DFT results

PBEsol predicts that CsC₂O₂ in C2/m has a unit cell volume (Z = 4) of 374.0 Å³ and a volume per atom of 18.70 Å³. r2SCAN+rVV10 gives C₆H₂₀FeN₁₄O₈ in P1̄ a unit cell volume of 443.9 Å³, a number of atoms in the cell of 49 and a volume per atom of 9.060 Å³. HSE06+D3 predicts that LiBeAs in Pnma has a unit cell volume (Z = 4) of 154.0 Å³. LDA gives Tl₂PdClBr₃ in Amm2 a unit cell volume of 415.5 Å³ and a number of atoms in the cell of 14.